Computed values

[HSE06] CsTlI2Br2 [Pnna]: volume of the conventional unit cell (Z = 4) = 1250 Å³
[r²SCAN] Zn2GaAl9 [P4/mmm]: unit cell volume = 189.2 Å³, number of atoms in the cell = 12